Crystal, Space group, Theory, Remark, Result
carbon dioxide-I, -, r²SCAN+D4, -, conventional cell volume (Z = 4) 160.3 Å³
Au3 Ni2 Pd1 Zn6, No. 107, PBEsol, -, conventional cell volume 330.5 Å³; number of atoms in the cell 24; volume per atom 13.77 Å³
Ac1 Co1 O3, No. 221, r²SCAN, -, conventional cell volume 59.25 Å³; number of formula units Z 1
Co2 Fe1 Ni1, No. 123, PET-OMat-S (machine-learned potential), -, conventional cell volume (4 atoms) 44.04 Å³
Cs2 Po5, No. 12, PET-MAD-S 1.6 (machine-learned potential), -, conventional cell volume (Z = 2) 637.4 Å³
Ir1 Ni1 Si1, No. 189, PBEsol, -, conventional cell volume (Z = 3) 108.7 Å³
TaTi3Se8, P-3m1, GFN1-xTB (tight binding), doubtful: it relaxed to a cell whose proportions differ from the given one's by over 8%, conventional cell volume 228.4 Å³; number of formula units Z 1
ScAsO3, R-3, r²SCAN+rVV10, -, "conventional cell volume (hexagonal axes, Z = 6) 432.0 Å³"
Co2As3S3, R3, r²SCAN, -, conventional cell volume (hexagonal axes) 794.4 Å³; number of formula units Z 6; volume per atom 16.55 Å³
C₄H₅N₃S, No. 2, HSE06+D3(BJ), -, conventional cell volume 278.3 Å³; number of atoms in the cell 26
MnP-type nickel monosilicide, No. 62, r²SCAN, -, conventional cell volume 95.18 Å³; number of atoms in the cell 8; volume per atom 11.90 Å³
ScIn6S8, Fm-3m, r²SCAN, -, conventional cell volume 1355 Å³; number of atoms in the cell 60; volume per atom 22.58 Å³
Sr1 Te4 Y2, No. 10, SCAN, -, conventional cell volume 259.0 Å³; number of formula units Z 1
In1 Ni1 Sr1, No. 62, PBEsol, -, conventional cell volume (12 atoms) 268.6 Å³
magnesia, No. 136, PBEsol, -, conventional cell volume 99.26 Å³; number of formula units Z 4
In2 Pt1 Rh1, No. 123, vdW-DF3-opt1, -, conventional cell volume (Z = 1) 67.67 Å³; volume per atom 16.92 Å³
K3SbCl6, Fm-3m, r²SCAN, -, conventional cell volume (40 atoms) 1370 Å³; volume per atom 34.25 Å³
CsCuCl3, R-3, r²SCAN+rVV10, -, conventional cell volume (hexagonal axes) 3503 Å³; number of formula units Z 18; volume per atom 38.92 Å³
C2 Si1 W1, No. 186, PBEsol, -, conventional cell volume (8 atoms) 92.24 Å³; volume per atom 11.53 Å³
Al2 In2 N1 P3, No. 156, WC, -, conventional cell volume 161.5 Å³; number of formula units Z 1
Cd3 Se1 Te2, No. 44, r²SCAN, -, conventional cell volume (Z = 2) 396.3 Å³
SnGe2CSi8, C2, LDA, -, conventional cell volume (24 atoms) 457.4 Å³; volume per atom 19.06 Å³
calcium scandate, No. 63, HSE06, -, conventional cell volume (Z = 4) 331.0 Å³
B1 Nb2 Ru6, No. 225, WC, -, conventional cell volume 491.3 Å³; number of atoms in the cell 36; volume per atom 13.65 Å³